Simulation summary

With DFT-r2SCAN, we obtain for ZrNiSb (Pnma) a density of states at the Fermi level with spin-orbit coupling of 0.48 per eV per atom.
Calculations on Ba2PtZn3Ga4 (P-4m2) with DFT-r2SCAN yield a density of states at the Fermi level with spin-orbit coupling of 0.41 per eV per atom.
With DFT-r2SCAN, we obtain for HfNiCuIn (F-43m) a density of states at the Fermi level with spin-orbit coupling of 0.38 per eV per atom.
Calculations on Mg2HfTa3N6 (C2/m) with DFT-r2SCAN yield a density of states at the Fermi level with spin-orbit coupling of 0.25 per eV per atom and a cohesive energy with SOC of 6.44 eV atom⁻¹.
With DFT-r2SCAN, we obtain for Sc2RhIr (Fm-3m) a density of states at the Fermi level with spin-orbit coupling of 0.25 per eV per atom and a cohesive energy with SOC of 6.02 eV atom⁻¹.
With DFT-r2SCAN, we obtain for La2UPuN4 (P2/m) a density of states at the Fermi level with spin-orbit coupling of 0.47 per eV per atom.
With DFT-r2SCAN, we obtain for IrPdSb4 (P21/c) a density of states at the Fermi level with spin-orbit coupling of 0.52 per eV per atom.
With DFT-r2SCAN, we obtain for NaMnHfS3 (P21/m) a density of states at the Fermi level with spin-orbit coupling of 0.18 per eV per atom and a cohesive energy with SOC of 4.62 eV atom⁻¹.
Calculations on Pd3AuTe6 (R3) with r2SCAN+rVV10 yield a density of states at the Fermi level with spin-orbit coupling of 0.51 per eV per atom.
With DFT-r2SCAN, we obtain for Ag3BiSe4 (C2/m) a density of states at the Fermi level with spin-orbit coupling of 0.36 per eV per atom.
Calculations on Cs3In2Bi3 (Cmcm) with r2SCAN+rVV10 yield a density of states at the Fermi level with spin-orbit coupling of 0.03 per eV per atom.
With DFT-r2SCAN, we obtain for Nb4VW3 (Pmmm) a density of states at the Fermi level with spin-orbit coupling of 0.82 per eV per atom and a cohesive energy with SOC of 6.61 eV atom⁻¹.
Calculations on Sr2Au3ZnSn4 (P-4m2) with DFT-r2SCAN yield a density of states at the Fermi level with spin-orbit coupling of 0.34 per eV per atom.
With DFT-r2SCAN, we obtain for Ca2HfTaAs4 (P2/m) a density of states at the Fermi level with spin-orbit coupling of 0.31 per eV per atom.
With DFT-r2SCAN, we obtain for Ca4ScHf3As8 (R-3m) a density of states at the Fermi level with spin-orbit coupling of 0.17 per eV per atom.
With r2SCAN+rVV10, we obtain for Ba2ZnSbSe5 (Cmc21) a density of states at the Fermi level with spin-orbit coupling of 0.38 per eV per atom.
Calculations on CaMgSn6 (P4/mmm) with DFT-r2SCAN yield a density of states at the Fermi level with spin-orbit coupling of 0.35 per eV per atom.
Calculations on ordered ScPt2Ga0.5Al0.5 (P4/mmm) with DFT-r2SCAN yield a density of states at the Fermi level with spin-orbit coupling of 0.43 per eV per atom.
With DFT-r2SCAN, we obtain for AgAu6Zn4 (I-42m) a density of states at the Fermi level with spin-orbit coupling of 0.24 per eV per atom.
Calculations on HfMoB2 (Amm2) with DFT-r2SCAN yield a density of states at the Fermi level with spin-orbit coupling of 0.13 per eV per atom.
Calculations on Mg2Ni3IrSi4 (P-4m2) with DFT-r2SCAN yield a density of states at the Fermi level with spin-orbit coupling of 0.31 per eV per atom and a cohesive energy with SOC of 4.70 eV atom⁻¹.
Calculations on ordered Hf0.75Zr0.25Mn2 (R3m) with DFT-r2SCAN yield a density of states at the Fermi level with spin-orbit coupling of 0.63 per eV per atom and a cohesive energy with SOC of 4.28 eV atom⁻¹.
Calculations on Zr5SnSb2 (I4/mcm) with DFT-r2SCAN yield a density of states at the Fermi level with spin-orbit coupling of 0.78 per eV per atom.
With DFT-r2SCAN, we obtain for ScWTcOs (F-43m) a density of states at the Fermi level with spin-orbit coupling of 0.18 per eV per atom.